- GaLa2Li (Fm-3m, cubic): DFT-r2SCAN volume of the unit cell (16 atoms) 439.8 Å³
- LiMnGaF6 (P-31c): r²SCAN+U volume of the unit cell 199.4 Å³, number of formula units Z 2